Calculated properties

Calculations on LiGa₃ (space group Pm3̄m) with DFT-LDA yield a unit cell volume (4 atoms) of 60.79 Å³ and a volume per atom of 15.20 Å³. Calculations on CoNiPt₂ (space group P4/mmm) with r²SCAN yield a unit-cell volume (4 atoms) of 53.24 Å³. Calculations on Pd₃Se (space group Cmcm) with r²SCAN yield a cell volume of 266.4 Å³ and a number of formula units Z of 4. Calculations on Ca₂FeO₃ (space group Immm) with PET-OMat-S (machine-learned potential) yield a unit cell volume of 159.3 Å³ and a number of formula units Z of 2. With GGA-PBEsol, we obtain for Mg₂Zn₃S₄Te (space group R3m) a unit cell volume (hexagonal axes) of 666.9 Å³ and a number of formula units Z of 3. With GFN1-xTB (tight binding), we obtain for SnSi3Ge4 (space group P3m1) a volume of the conventional unit cell of 193.7 Å³, a number of atoms in the cell of 8 and a volume per atom of 24.22 Å³. With r2SCAN+rVV10, we obtain for CaPb₃Br₈ (space group R3̄m) a unit-cell volume (hexagonal axes, 36 atoms) of 1238 Å³. With r²SCAN, we obtain for Mn₃Fe₃Ge₂B (space group P6̄2m) a unit cell volume (9 atoms) of 107.6 Å³. With PBEsol+D3, we obtain for CsAgMgTe₂ (space group I4̄m2) a cell volume V (Z = 2) of 314.9 Å³. With GGA-PBEsol, we obtain for HfSiO₄ (space group F4̄3m) a volume of the conventional unit cell (24 atoms) of 551.4 Å³. With BEEF-vdW, we obtain for Cu₇Ag (space group Pmmm) a volume of the unit cell (8 atoms) of 105.6 Å³. Calculations on K₂TiPoO₆ (space group Fm3̄m) with HSE yield a cell volume V of 506.9 Å³ and a number of formula units Z of 4. With r2SCANh+SOC, we obtain for Cd4Hg2Se4TeS (space group Cm) a unit cell volume of 699.5 Å³, a number of formula units Z of 2 and a volume per atom of 29.14 Å³. Calculations on β-Ge₃N₄ with GGA-PBEsol yield a unit cell volume of 173.0 Å³, a number of atoms in the cell of 14 and a volume per atom of 12.36 Å³. Calculations on CaYTeSe (space group R3m) with DFT-LDA yield a volume of the conventional unit cell (hexagonal axes, 12 atoms) of 307.3 Å³. Calculations on AgGaTeS (space group I212121) with r²SCAN yield a cell volume (Z = 4) of 411.5 Å³. With GGA-PBEsol, we obtain for SnHgSe₂ (space group R3m) a cell volume V (hexagonal axes, 12 atoms) of 293.4 Å³. With r2SCAN+rVV10, we obtain for MgTe₂O₅ (space group Pbcn) a cell volume of 458.6 Å³ and a number of atoms in the cell of 32. Calculations on Ti₂GaAl₆ (space group C2/m) with r²SCAN yield a volume of the unit cell of 285.1 Å³ and a number of formula units Z of 2. Calculations on Y₄ZnGa₃ (space group Imm2) with r²SCAN yield a volume of the conventional unit cell of 382.2 Å³ and a number of formula units Z of 2. With MACE-MPA-0 (machine-learned potential), we obtain for ScInN2 (space group P-3m1) a volume of the conventional unit cell of 147.4 Å³, a number of atoms in the cell of 12 and a volume per atom of 12.28 Å³. With MACE-MPA-0 (machine-learned potential), we obtain for Li₂SbNbO₆ (space group Amm2) a unit-cell volume (20 atoms) of 297.2 Å³. Calculations on trigonal GeSb₄Te₇ with DFT-LDA yield a unit cell volume (Z = 1) of 364.5 Å³. Calculations on calcite-type InBO3 (space group R-3c) with GGA-PBEsol yield a volume of the conventional unit cell (hexagonal axes) of 315.5 Å³ and a number of formula units Z of 6. With SevenNet-l3i5 (machine-learned potential), we obtain for TaRh (space group P4/mmm) a unit cell volume of 32.16 Å³ and a number of atoms in the cell of 2. With r²SCAN, we obtain for ScTi₆Ge (space group P6̄m2) a unit cell volume (8 atoms) of 138.6 Å³. Calculations on NaCl-type BaO with rigid-ion Morse (force field) yield a unit cell volume (8 atoms) of 166.5 Å³. With DFT-LDA, we obtain for TaHfC₂ (space group C2/m) a unit cell volume of 271.4 Å³ and a number of formula units Z of 6. With DFT-LDA, we obtain for K₂Na₂OBr₂ (space group I4/mmm) a cell volume (Z = 2) of 358.8 Å³. Calculations on HgZn3SSe3 (space group Cm) with HSE yield a cell volume V of 379.7 Å³, a number of formula units Z of 2 and a volume per atom of 23.73 Å³. With PET-MAD-S 1.6 (machine-learned potential), we obtain for Sc₈Te₃S (space group I4mm) a unit cell volume of 597.2 Å³, a number of formula units Z of 2 and a volume per atom of 24.88 Å³. Calculations on K₂RbBiF₆ (space group Fm3̄m) with DFT-LDA yield a volume of the unit cell (40 atoms) of 854.9 Å³.